DFT results

Formula	Space group	Functional	Remark	Result
V3B	No. 223	r2SCAN	-	B0 209 GPa
FePtF6	R-3	r2SCAN+U	the magnetic order is undecided	magnetic moment per atom 0.50 Bohr magnetons per atom
CoCrO(PO4)	No. 12	r2SCAN+U	-	V/N 11.9 Å^3/atom
LiGe2SbO6	No. 15	r2SCAN+rVV10	-	V/N 12.2 Å^3/atom